First-principles data

crystal & symmetry & case & functional & energy gap of the paramagnetic phase in the DMFT optical-response calculation [eV] & DMFT-calculated reflectivity R at λ = 1550 nm [%] & α(1550 nm) from DMFT [per μm] & conductivity spectral weight from 0 to 0.5 eV in DMFT, normalised to its band-theory value [%] & DMFT solar absorptance of a flat metal surface [%] & light transmittance τ$_{v}$ (metal film, thickness 10 nm, DMFT) [%] \\
\hline
Ti2Cu3 & P4/nmm & double counting: fixed, kelvin: 600, wavelength: 1550 & r2SCAN+DMFT at 600 K with a fixed double counting & 0.0 & 59 & 28.9 & 94 & 45 & 24 \\